| Formula | Space group | Theory | Remark | Result |
|---|---|---|---|---|
| Re3Ir | Pm-3m, no. 221 | r²SCAN | - | volume of the unit cell (Z = 1) 58.15 Å³; volume per atom 14.54 Å³ |
| TaV3Ga2C2 | P3m1 | SevenNet-0 (machine-learned potential) | - | volume of the unit cell 101.8 Å³; number of formula units Z 1 |
| Mg2PbBr6 | Cm, no. 8 | PBEsol+D3(BJ) | - | volume of the unit cell 479.8 Å³; number of formula units Z 2; volume per atom 26.66 Å³ |
| Ag2CdGeS3Te | Cm | r²SCAN | - | volume of the unit cell (16 atoms) 398.4 Å³ |
| BeZnSe2 | P-4m2 | r²SCAN | - | volume of the unit cell (4 atoms) 79.55 Å³ |
| BiSn3Rh6Sr | P-6m2, no. 187 | GGA-PBEsol | - | volume of the unit cell 204.3 Å³; number of formula units Z 1 |
| InZn2HfLi2 | I4/mmm, no. 139 | HISS | - | volume of the unit cell 409.1 Å³; number of formula units Z 4; volume per atom 17.05 Å³ |
| LaNa2CsCl6 | R3, no. 146 | HSE | - | volume of the unit cell (hexagonal axes, Z = 3) 950.2 Å³ |
| ordered K0.4Na0.6H | C2/m, no. 12 | PET-MAD-S 1.6 (machine-learned potential) | - | volume of the unit cell 341.9 Å³; number of atoms in the cell 20; volume per atom 17.09 Å³ |
| HfTi2ZrO8 | P422 | GGA-PBEsol | - | volume of the unit cell 123.9 Å³; number of atoms in the cell 12; volume per atom 10.32 Å³ |
| NbTa4N5 | P-6m2, no. 187 | PET-MAD-S 1.6 (machine-learned potential) | - | volume of the unit cell 107.6 Å³; number of formula units Z 1; volume per atom 10.76 Å³ |
| Al4Co2Mn | P4/mmm, no. 123 | GGA-PBEsol | not the ground state | volume of the unit cell (Z = 1) 90.54 Å³ |
| SnIn2O | P6_3/mmc, no. 194 | optPBE-vdW | - | volume of the unit cell 174.8 Å³; number of formula units Z 2 |
| SiSn | P6_3mc, no. 186 | GFN1-xTB (tight binding) | - | volume of the unit cell 109.9 Å³; number of formula units Z 2; volume per atom 27.48 Å³ |
| χ-Re24Mo5 | - | r²SCAN | - | volume of the unit cell (58 atoms) 878.7 Å³ |
| Ca5SrS2Se4 | C2/m, no. 12 | GGA-PBEsol | - | volume of the unit cell (24 atoms) 599.7 Å³ |
| C8H8N4O2 | P2_1/c, no. 14 | HSE06+D3 | - | volume of the unit cell (Z = 2) 391.4 Å³; volume per atom 8.896 Å³ |
| Cu4BaN2 | Cmmm, no. 65 | r²SCAN | - | volume of the unit cell 228.2 Å³; number of atoms in the cell 14 |
| Zn3LuCsSe5 | R3m, no. 160 | r²SCAN | - | volume of the unit cell (hexagonal axes, Z = 3) 783.0 Å³; volume per atom 26.10 Å³ |
| Ga4Mn3 | C2/m, no. 12 | r²SCAN | - | volume of the unit cell 217.4 Å³; number of atoms in the cell 14 |
| B2 AlIr | Pm-3m, no. 221 | GGA-PBEsol | - | volume of the unit cell 26.81 Å³; number of formula units Z 1 |
| Na2SrPbI6 | R3 | PET-OMat-S (machine-learned potential) | - | volume of the unit cell (hexagonal axes, 30 atoms) 1300 Å³ |
| wurtzite aluminium arsenide | - | revPBE+D3(BJ) | - | volume of the unit cell 88.78 Å³; number of formula units Z 2 |
| WOCl4 (tungsten(VI) oxytetrachloride) | I4, no. 79 | r²SCAN | - | volume of the unit cell 302.9 Å³; number of formula units Z 2; volume per atom 25.24 Å³ |
| MoTiNb2 | C2/m, no. 12 | GGA-PBEsol | - | volume of the unit cell 132.0 Å³; number of formula units Z 2 |
| HgPdCs2Br6 | I4/mmm, no. 139 | HSE | - | volume of the unit cell (Z = 2) 732.3 Å³; volume per atom 36.62 Å³ |
| InNiCu2 | Pnma, no. 62 | r²SCAN | - | volume of the unit cell 443.2 Å³; number of formula units Z 8; volume per atom 13.85 Å³ |
| LiGa(CO3)2·10H2O | P-1, no. 2 | r²SCAN+rVV10 | - | volume of the unit cell 292.0 Å³; number of atoms in the cell 40 |
| GdRb3Br6 | C2/c, no. 15 | r²SCAN | - | volume of the unit cell 3054 Å³; number of atoms in the cell 80 |
| Pt3CuGe6 | R-3m | GGA-PBEsol | - | volume of the unit cell (hexagonal axes, 30 atoms) 520.8 Å³ |
| CuFeS2 | P-4m2 | MS0 | doubtful | volume of the unit cell 66.63 Å³; number of formula units Z 1 |
| Ni2ScSi2 | I4/mmm, no. 139 | r²SCAN | - | volume of the unit cell (Z = 2) 137.1 Å³; volume per atom 13.71 Å³ |